Task: estimate the rev-vdW-DF2 result for rhenium boride (ReB4) (P6_3/mmc, no. 194).
Answer: elastic tensor component C33 1005 GPa, elastic tensor component C44 170 GPa and elastic tensor component C66 221 GPa

Q: What does DFT-r2SCAN give for the (210) defect spinel Zn2Ti3O8 surface (O termination above Zn and TiO3, from the bulk band edges)?
A: The VBM depth below vacuum is 7.62 eV.

Q: What does DFT-r2SCAN give for a neutral In vacancy in Zr2Co2In (P4/mbm) (In-rich) (remark: ends as Co on In's site beside a vacancy of Co)?
A: The E_f is 2.50 eV.

Q: What does DFT-HSE06 give for lithium manganese oxide (Li7Mn5O12) (P-1, no. 2)?
A: The calculated energy gap is 2.85 eV.

Q: What does DFT-r2SCAN give for barium strontium silicide (Ba3Sr5Si16) (Pm, no. 6)?
A: The formation energy from the elements is -0.42 eV per atom.

Q: What does r2SCAN with HSE06 band edges give for Cl on the O site (Cl_O) in trirutile MgTa2O6 (site 4f at 0.31 0.31 0) (remark: further charges may be stable)?
A: The unpaired electron number in the q = +1 state is 0.00 and the unpaired electron number in the q = 0 state is 1.

Task: estimate the DFT-r2SCAN result for the 121Sb Mössbauer parameters of rhodium platinum antimonide (Rh2Pt8Sb) (C2/m, no. 12).
Answer: Sb isomer shift relative to InSb 2.08 mm/s, Sb quadrupole coupling constant 0.85 mm/s, zz component of the Sb electric-field-gradient tensor in its principal axis system -1.94 ×10²¹ V/m² and quadrupole asymmetry parameter for antimony 0.22

Task: estimate the DFT-r2SCAN result for lanthanum ruthenium platinum phosphide (La2RuPt3P4) (P-4m2, no. 115).
Answer: calculated energy gap 0.00 eV